## orthorhombic Co$_{4}$Si$_{3}$ (Pnma, No. 62)
PET-OMat, harmonic, on a structure that the potential relaxed and DFT didn't results
ω$_{upper}$/ω$_{lower}$ of the lowest phonon gap (MLIP, 1 if none): 1
vibrational zero-point energy calculated with a machine learning force field: 45.4 meV atom⁻¹
vibrational entropy at 298 K from a machine-learning potential: 172.2 J/(mol K)

## C14 Laves phase DyRe$_{2}$
r2SCAN meta-GGA results
remark: 4f levels left out
formation energy relative to the convex hull: 0.0 meV atom⁻¹
total density of states (TDOS) at E$_{F}$: 0.72 per eV per atom
band value of the electronic specific heat coefficient: 5.07 mJ/(mol K²)
ρ$_{calc}$: 16.04 g/cm^3
formation energy per atom including spin-orbit coupling: -0.275 eV/atom

## rhombohedral TlSmTe$_{2}$ (R$\bar{3}$m, No. 166)
r²SCAN+rVV10 results
heat capacity at 50 K and constant volume: 64.0 J/(mol K)
heat capacity at 100 K and constant volume: 88.0 J/(mol K)
heat capacity at 200 K and constant volume: 96.4 J/(mol K)
heat capacity at 298 K and constant volume: 98.4 J/(mol K)
heat capacity at 600 K and constant volume: 99.6 J/(mol K)
heat capacity at 1000 K and constant volume: 99.6 J/(mol K)

## C12H12Ag2CoN8 (P-421c)
r²SCAN+rVV10 results
heat capacity at 50 K and constant volume: 88 J/(mol K)
heat capacity at 100 K and constant volume: 175 J/(mol K)
heat capacity at 200 K and constant volume: 266 J/(mol K)
heat capacity at 298 K and constant volume: 354 J/(mol K)
heat capacity at 600 K and constant volume: 570 J/(mol K)
heat capacity at 1000 K and constant volume: 704 J/(mol K)

## triclinic C$_{2}$H$_{14}$CuF$_{8}$N$_{2}$O$_{4}$V$_{2}$ (P$\bar{1}$, No. 2)
r²SCAN+U+rVV10 results
heat capacity at 50 K and constant volume: 76 J/(mol K)
heat capacity at 100 K and constant volume: 188 J/(mol K)
heat capacity at 200 K and constant volume: 333 J/(mol K)
heat capacity at 298 K and constant volume: 419 J/(mol K)
heat capacity at 600 K and constant volume: 568 J/(mol K)
heat capacity at 1000 K and constant volume: 667 J/(mol K)

## trigonal Na$_{2}$IrBr$_{6}$ (P$\bar{3}$1m, No. 162)
r²SCAN+rVV10 results
formation energy relative to the convex hull: 50 meV atom⁻¹
atomization energy per atom: 3.00 eV/atom
total density of states (TDOS) at E$_{F}$: 0.45 per eV per atom
band value of the electronic specific heat coefficient: 9.63 mJ/(mol K²)
ρ$_{calc}$: 4.63 g/cm^3
formation energy per atom including spin-orbit coupling: -0.931 eV/atom

## La2Si2O7 (P21/c)
r2SCAN meta-GGA results
heat capacity at 50 K and constant volume: 40 J/(mol K)
heat capacity at 100 K and constant volume: 89 J/(mol K)
heat capacity at 200 K and constant volume: 155 J/(mol K)
heat capacity at 298 K and constant volume: 195 J/(mol K)
heat capacity at 600 K and constant volume: 245 J/(mol K)
heat capacity at 1000 K and constant volume: 263 J/(mol K)

## Ba2(C3O3N3)(OCN) (P-1)
r2SCAN meta-GGA results
heat capacity at 50 K and constant volume: 56 J/(mol K)
heat capacity at 100 K and constant volume: 113 J/(mol K)
heat capacity at 200 K and constant volume: 169 J/(mol K)
heat capacity at 298 K and constant volume: 207 J/(mol K)
heat capacity at 600 K and constant volume: 279 J/(mol K)
heat capacity at 1000 K and constant volume: 316 J/(mol K)

## tetragonal LaTi$_{2}$Al$_{4}$ (I4/mmm, No. 139)
PBEsol+DMFT results
electronic specific heat coefficient C$_{el}$/T: 24.423 mJ/(mol K²)

## cubic LaCu$_{3}$Fe$_{4}$O$_{12}$ (Im$\bar{3}$, No. 204)
r²SCAN+U results
heat capacity at 50 K and constant volume: 36 J/(mol K)
heat capacity at 100 K and constant volume: 134 J/(mol K)
heat capacity at 200 K and constant volume: 298 J/(mol K)
heat capacity at 298 K and constant volume: 382 J/(mol K)
heat capacity at 600 K and constant volume: 464 J/(mol K)
heat capacity at 1000 K and constant volume: 486 J/(mol K)

## monoclinic CoFe$_{2}$Se$_{4}$ (C2/m, No. 12), (010)-oriented surface, 3.5 Å film
PBEsol+DMFT results
electronic specific heat coefficient C$_{el}$/T: 56.049 mJ/(mol K²)

## cubic AgTe$_{2}$ (Pa$\bar{3}$, No. 205)
r²SCAN+rVV10, harmonic, at constant volume results
harmonic heat capacity C$_{V}$ at 298 K (r2SCAN): 73.5 J/(mol K)